{"formula": "Ag6MgY", "sg": "C2/m", "xc": "r2SCAN meta-GGA", "ε″ (interband, 3 eV)": 7.1, "ε″ (interband, 5 eV)": 4.5}
{"formula": "Ca3Rh2Sr2", "sg": "C2/m", "xc": "r2SCAN meta-GGA", "ε″ (interband, 3 eV)": 8.9, "ε″ (interband, 5 eV)": 2.2}
{"formula": "Ge2NaPt5", "sg": "Immm", "xc": "r2SCAN meta-GGA", "ε″ (interband, 0.5 eV)": 33, "ε″ (interband, 0.75 eV)": 31, "ε″ (interband, 1 eV)": 29, "ε″ (interband, 1.25 eV)": 26, "ε″ (interband, 1.5 eV)": 25, "ε″ (interband, 2 eV)": 22}
{"formula": "Ag2Bi4LaY", "sg": "P4mm", "xc": "r2SCAN+rVV10", "ε″ (interband, 0.5 eV)": 43, "ε″ (interband, 0.75 eV)": 20, "ε″ (interband, 1 eV)": 13, "ε″ (interband, 1.25 eV)": 14, "ε″ (interband, 1.5 eV)": 16, "ε″ (interband, 2 eV)": 22}